Simulation summary

Within MACE-MPA-0 (machine-learned potential), AgHf₄C₂S (P6̄m2) is found to have a lowest optical phonon frequency at Γ (imaginary shown as negative) of 50.40 cm-1.
Al₃InP₂Sb₂ (R3m) (+1.5% biaxial strain in the (0001) plane) was studied in PBEsol, where its lowest optical phonon frequency at Γ (imaginary shown as negative) equals 40.71 cm-1.